Crystal & Theory & max. AOFM for longitudinal acoustic waves [10⁻¹⁵ s³/kg] & Highest value of the Brillouin figure n⁷p²/(ρv) [10⁻⁹ m² s/kg] & Pressure dependence of the mean index of refraction d⟨n⟩/dP [10⁻³ per GPa] & Stress-optical constant C$_{max}$ [per TPa] \\
\hline
wittichenite BiCu$_{3}$S$_{3}$ & r2SCAN+rVV10 & 1417.44 & 15276.4 & 84.76 & 142.3 \\